First-principles data

r2SCAN gives Zn2Ba2B6O13 (space group No. 2) a computed Eg of 4.72 eV. HSE06+D3(BJ) gives Hf2PtS4Se2 (space group Cm) a computed Eg of 1.58 eV. HSE06 gives Nd3O7P (space group No. 12) (remark: 4f levels left out) a computed Eg of 5.60 eV. DD-r²SCANH with spin-orbit coupling gives orthorhombic ZnGeN2 (space group Pna21) (on the r2SCAN structure) a computed Eg of 3.68 eV. In the lab, ZnGeN2 (Pna21) shows a band gap of 3.4 eV (vapor-liquid-solid grown, photoluminescence). r2SCAN gives K2BaCd2S4 (space group C2/m) a computed Eg of 2.16 eV. r2SCAN gives Ag3RuSc4 (space group No. 123) a computed Eg of 0.00 eV. HSE06 gives AgCa2F6 (space group No. 2) a computed Eg of 2.88 eV. HSE06 predicts that Pt2CoRb2Se4 (space group No. 12) has a computed Eg of 1.57 eV. HSE06 gives C5H12N2O3 (space group No. 13) a computed Eg of 6.96 eV. HSE06 gives CdCu2O3 (space group No. 59) a computed Eg of 2.51 eV. r2SCAN gives Sn4Au3PdLa2 (space group No. 115) a computed Eg of 0.00 eV. HSE06 predicts that C12H18N4O6 (space group No. 14) has a computed Eg of 3.38 eV.